First-principles data

| compound | symmetry | system | method | remark | result | lab value |
|---|---|---|---|---|---|---|
| amorphous Hf55Zr26Ti19 oxide | - | - | r2SCAN+rVV10 | a learned potential made the glass | harmonic specific heat at 100 K 0.137 J/g·K; harmonic specific heat at 150 K 0.210 J/g·K; harmonic specific heat at 200 K 0.269 J/g·K; harmonic specific heat at 250 K 0.313 J/g·K; harmonic specific heat at 300 K 0.345 J/g·K; harmonic specific heat at 400 K 0.386 J/g·K | - |
| LaO2 | Amm2 | - | r²SCAN | - | wavenumber of the lowest-lying optical phonon at the Brillouin zone centre (negative if imaginary) 110.7 1/cm; mean κ_lat (T = 300 K) 8.307 W/m·K; average lattice thermal conductivity of the isotopically pure crystal at 300 K 8.314 W/m·K | - |
| ScPtAuCu | Pmmm | - | GGA-PBEsol | - | calculated band gap 0.0 eV | - |
| K2Np3O8(SeO3)2 | P-1 | - | r²SCAN | - | heat of formation -2.3 eV atom⁻¹ | - |
| C11H13Cl2N3OPt | P-1 | - | r2SCAN+rVV10 | - | E above hull 233 meV atom⁻¹; cohesive energy (E_coh) 4.75 eV atom⁻¹; D_calc 2.36 g/cm3; formation energy per atom including spin-orbit coupling -0.191 eV atom⁻¹ | - |
| AgZn2F5 | Cmcm | hole carriers | r2SCAN+SOC | - | peak thermoelectric power factor per relaxation time at 300 K 19 ×10¹⁰ W/(m K² s); peak thermoelectric power factor per relaxation time at 600 K 26 ×10¹⁰ W/(m K² s); peak thermoelectric power factor per relaxation time at 900 K 28 ×10¹⁰ W/(m K² s) | - |
| Am3CmZr4O14 | R-3m | - | r²SCAN | - | electron band mass 25.00 m₀ | - |
| baddeleyite-type HfO2 | - | defect pair of La substituting for Hf and a F interstitial defect | r²SCAN | the host may rearrange around La_Hf–F_i(0) | (0/2-) defect level above the top of the valence band 1.11 eV | - |
| BaSiO3 | P-1 | - | r²SCAN | - | E above hull 28 meV atom⁻¹; cohesive energy (E_coh) 6.26 eV atom⁻¹; D_calc 4.37 g/cm3 | BaSiO3 (P212121): density = 4.44 g/cm³ |
| La3RuIn | P21/m | - | r²SCAN | - | volume-normalised absorption cross-section of a small spherical particle in water over 400–700 nm 16 μm²/μm³; volume-normalised absorption cross-section of a small spherical particle in water over 700–1350 nm 4.9 μm²/μm³ | - |
| Cu2ZnVS4 | I-42m | - | PET-OMat-S (machine-learned potential) | - | wavenumber of the lowest-lying optical phonon at the Brillouin zone centre (negative if imaginary) 73.10 1/cm | - |
| Er4GeSe3 | I4/mmm | - | r2SCAN+rVV10 | - | degree of elongation of the equilibrium particle shape 1.04; equilibrium morphology flatness 1; area-averaged γ of the equilibrium crystal shape (ECS) 0.88 J m-2; energy of formation for a particle 5 nanometres in size -1.688 eV atom⁻¹; sphericity Ψ of the equilibrium particle shape 0.82 | - |
| ZrInSn | Cmcm | - | HSE | - | calculated band gap 0.0 eV | - |
| MnPd6Pt2 | C2/m | - | r²SCAN | - | largest magnetic moment from the spin density integrated over an atomic sphere 4.10 μ_B | - |
| CdBeS2 | I-42d | - | HSE | - | atomic volume 19 Å³ per atom | - |
| CH5ClN6 | P21/c | - | r2SCAN+rVV10 shifted to the HSE06 gap | - | direct absorption onset at α = 1 μm⁻¹ 5.52 eV; calculated onset–gap separation (E_onset − E_gap) 0.05 eV; direct absorption onset at α = 10 μm⁻¹ 5.74 eV; direct optical absorption coefficient α at λ = 589 nm 0.00 per μm; maximum theoretical PV efficiency for a 0.5-micrometer-thick absorber (direct absorption only) 0.0 % | - |
| Zr2CoRh | P4/mmm | - | GGA-PBEsol | - | heat of formation -0.5 eV atom⁻¹ | - |
| ZrS2 | P63mc | interstitial H | r2SCAN+rVV10 with HSE06 band edges | further charges may be stable | (+/-) defect level above the top of the valence band 1.70 eV; (+/-) defect level below the bottom of the conduction band 0.09 eV | - |
| melilite-type Pr2Be2GeO7 | - | - | r²SCAN | - | u_rms of Pr along c at 298 K 0.067 Å; r.m.s. amplitude of thermal vibration of Pr transverse to the c-axis at T = 298 K 0.060 Å; u_rms of Be along c at 298 K 0.069 Å; r.m.s. amplitude of thermal vibration of Be transverse to the c-axis at T = 298 K 0.075 Å; u_rms of Ge along c at 298 K 0.059 Å; r.m.s. amplitude of thermal vibration of Ge transverse to the c-axis at T = 298 K 0.055 Å | - |
| La2Fe2O7 | Fd-3m | - | r2SCAN+U | - | zz component of the La electric-field-gradient tensor in its principal axis system -19.7 ×10²¹ V/m²; asymmetry parameter η of the La EFG tensor 0.00; abs(CQ) for La 98.2 MHz; highest nuclear quadrupole resonance frequency of lanthanum 21.0 MHz; zz component of the Fe electric-field-gradient tensor in its principal axis system 0.76 ×10²¹ V/m²; asymmetry parameter η of the Fe EFG tensor 0.00 | - |
| MgZnGeO4 | Imma | - | r2SCAN shifted to the HSE06 gap | - | n∞ 1.83; optical permittivity ε_opt 3.36; RI at 589 nm 1.86; zero-frequency electronic birefringence Δn(0) 0.016; birefringence (λ = 589 nm) 0.018; Abbe value 44 | - |
| Sc8GeAs3Se4 | R-3m | - | r²SCAN | - | interband ε2 at 3 eV 8.5; interband ε2 at 5 eV 9.2 | - |
| Sr2MgBiSb | Cmc21 | - | r2SCAN+rVV10 | - | atomic volume 35 Å³ per atom | - |
| Zr3SnO8 | I-42m | - | HSE | - | atomic volume 11 Å³ per atom | - |
| Y2MgBi | P4/mmm | - | r2SCAN+rVV10 | - | volume-normalised absorption cross-section of a small spherical particle in water over 400–700 nm 13 μm²/μm³; volume-normalised absorption cross-section of a small spherical particle in water over 700–1350 nm 3.3 μm²/μm³ | - |
| Sc2ZrRh3Ge3 | Amm2 | - | r²SCAN | - | atomic volume 16 Å³ per atom | - |
| BaSrMgBi2 | Cmc21 | conduction electrons | r2SCAN+SOC | The undoped crystal's own electrons and holes change the coefficient by 10 μV/K or more up to 10¹⁹ per cm³ at 600 K and up to 10¹⁹ at 900 K, and the second set's often at heavier doping and lower temperature too. Those values hang on the gap, and on giving electrons and holes the same relaxation time. r2SCAN usually makes a gap too narrow. HSE06 gives these bands a gap of 0.32 eV | peak thermoelectric power factor per relaxation time at 300 K 3.4 ×10¹⁰ W/(m K² s); peak thermoelectric power factor per relaxation time at 600 K 10 ×10¹⁰ W/(m K² s); peak thermoelectric power factor per relaxation time at 900 K 19 ×10¹⁰ W/(m K² s) | - |
| amorphous zirconium germanium tellurium oxide (Te/(Zr+Ge+Te) = 0.18, Ge/(Zr+Ge+Te) = 0.05) | - | - | r2SCAN+rVV10 | a learned potential made the glass; this method failed its lab check; its conductivities tend to be low | AF thermal conductivity at 600 K 0.994 W/m·K | - |
| Al2O3 | - | diffusion of interstitial Li, corundum, +1 charge state | HSE | this method missed its lab check | migration barrier in the (0 0 1) plane 2.50 eV | - |
| Ca5LaIn3 | P63/mcm | - | r²SCAN | - | partial DOS of Ca 3d states at EF per eV and Ca atom 0.66; partial DOS of La 5d states at EF per eV and La atom 1.23; partial DOS of La 4f states at EF per eV and La atom 0.12; partial DOS of In 5s states at EF per eV and In atom 0.018; partial DOS of In 5p states at EF per eV and In atom 1.31 | - |
| K2La2IrO7 | R-3c | - | r²SCAN | - | Ir–O nearest-neighbor distance 1.93 Å; La–O nearest-neighbor distance 2.25 Å; K–O nearest-neighbor distance 2.68 Å | - |
| NiAs-type MgSe | P63/mmc | - | GGA-PBEsol | - | wavenumber of the lowest-lying optical phonon at the Brillouin zone centre (negative if imaginary) 125.8 1/cm; mean electronic dielectric constant ε∞ 6.713; orientationally averaged refractive index in the long-wavelength limit 2.591; birefringence (ne − no) 0.000 | MgSe (phase not stated): refractive index = 2.44 (at 589 nm); MgSe (rock salt, Fm-3m): electronic permittivity = 5.9 |